Calculated properties

Q: What does HSE give for trigonal CaPdSeO6 (P312)?
A: The unit-cell volume is 107.9 Å³, the number of atoms in the cell is 9 and the volume per atom is 11.99 Å³.

Task: estimate the GGA-PBEsol result for tetragonal GaAl2Sb2As (I-4m2).
Answer: unit-cell volume 322.1 Å³ and number of atoms in the cell 12

Task: estimate the GGA-PBEsol result for monoclinic Mg2CdO3 (C2/c).
Answer: unit-cell volume (Z = 4) 256.9 Å³ and volume per atom 10.70 Å³

Task: estimate the SevenNet-l3i5 (machine-learned potential) result for trigonal NbGeC2 (P3m1).
Answer: unit-cell volume 214.5 Å³ and number of atoms in the cell 16

Task: estimate the r²SCAN result for cubic Co7Si (Im-3m).
Answer: unit-cell volume (Z = 2) 175.2 Å³

Task: estimate the r²SCAN result for AgMnAtO6 (P312).
Answer: unit-cell volume 115.3 Å³ and number of atoms in the cell 9

Task: estimate the r2SCAN+rVV10 result for orthorhombic V2OTeI2 (Pmm2).
Answer: unit-cell volume 137.7 Å³, number of atoms in the cell 6 and volume per atom 22.96 Å³

Task: estimate the r²SCAN result for monoclinic ordered Rb0.5K0.5Sn (C2/c).
Answer: unit-cell volume 1351 Å³, number of atoms in the cell 32 and volume per atom 42.22 Å³

Q: What does r²SCAN give for orthorhombic Ba2MnO3 (Immm)?
A: The unit-cell volume (12 atoms) is 206.1 Å³.

Task: estimate the r²SCAN result for hexagonal Hf6CuTeSe (P-6).
Answer: unit-cell volume (Z = 1) 177.9 Å³

Q: What does LDA give for A15 Ta3Au?
A: The unit-cell volume (8 atoms) is 135.5 Å³.

Task: estimate the r²SCAN result for pyrochlore lanthanum dititanate.
Answer: unit-cell volume 1133 Å³ and number of atoms in the cell 88

Q: What does GGA-PBEsol give for rhombohedral ordered MgHf0.5Ti0.5O3 (R3)?
A: The unit-cell volume (hexagonal axes) is 321.8 Å³ and the number of atoms in the cell is 30.

Task: estimate the SevenNet-l3i5 (machine-learned potential) result for hexagonal Cr4ZnSnC2 (P-6m2).
Answer: unit-cell volume 96.13 Å³ and number of formula units Z 1

Task: estimate the r2SCANh result for Ti2VO5 (Cc).
Answer: unit-cell volume (Z = 4) 336.6 Å³

Q: What does r2SCAN+U give for monoclinic PbU4O12 (C2/m)?
A: The unit-cell volume is 587.9 Å³ and the number of atoms in the cell is 34.

Task: estimate the GGA-PBE result for orthorhombic Sr2MnP2 (Ibam).
Answer: unit-cell volume 498.2 Å³ and number of formula units Z 4

Task: estimate the r²SCAN result for triclinic Gd3Y5O12 (P1).
Answer: unit-cell volume (Z = 2) 609.2 Å³

Task: estimate the GFN1-xTB (tight binding) result for trigonal ZrPtSe4 (P-3m1) (remark: doubtful: it relaxed to a cell whose proportions differ from the given one's by over 8%).
Answer: unit-cell volume 126.6 Å³ and number of atoms in the cell 6

Task: estimate the GGA-PBEsol result for tetragonal strontium titanium oxide (SrTiO3) (P4mm).
Answer: unit-cell volume 58.87 Å³, number of atoms in the cell 5 and volume per atom 11.77 Å³

Task: estimate the GGA-PBEsol result for orthorhombic NbWCO (Pmma).
Answer: unit-cell volume 87.13 Å³ and number of formula units Z 2

Task: estimate the PET-OMAD-S (machine-learned potential) result for CrB-type NbB (Cmcm).
Answer: unit-cell volume (8 atoms) 89.89 Å³ and volume per atom 11.24 Å³

Task: estimate the r²SCAN result for copper (Cu).
Answer: unit-cell volume 45.79 Å³ and number of atoms in the cell 4

Q: What does HSE give for tetragonal HgZn4Te5 (I-4m2)?
A: The unit-cell volume is 604.1 Å³ and the number of formula units Z is 2.

Task: estimate the HSE result for orthorhombic Ta4Nb4CoRu (Cmmm).
Answer: unit-cell volume (20 atoms) 336.0 Å³ and volume per atom 16.80 Å³

Q: What does LDA give for orthorhombic Ge3Si2C3 (Fmm2)?
A: The unit-cell volume is 412.1 Å³ and the number of formula units Z is 4.

Task: estimate the r²SCAN result for cubic TaMnCoAl (F-43m).
Answer: unit-cell volume (Z = 4) 205.3 Å³

Q: What does r2SCAN+rVV10 give for orthorhombic Zn2AuSbO6 (Cccm)?
A: The unit-cell volume (40 atoms) is 466.8 Å³.

Task: estimate the GGA-PBEsol result for FeSbO4 (Cmmm) (remark: doubtful: it relaxed to a cell whose proportions differ from the given one's by over 8%).
Answer: unit-cell volume (Z = 2) 133.8 Å³

Q: What does GGA-PBEsol give for cubic CaLu2O4 (Fd-3m)?
A: The unit-cell volume (56 atoms) is 825.7 Å³.

Q: What does HSE give for orthorhombic Ga12Sn3Sb6TeS2 (Fmm2)?
A: The unit-cell volume is 2673 Å³ and the number of formula units Z is 4.

Task: estimate the r2SCAN+D4 result for Sb2Te3 (R-3m).
Answer: unit-cell volume (hexagonal axes, 15 atoms) 494.9 Å³